First-principles data

Crystal; Space group; Functional; N(EF) [per eV per atom]
CrGeTe4; Imma; r²SCAN+rVV10; 0.55
CrSe4SnZn; Imma; r2SCAN meta-GGA; 0.38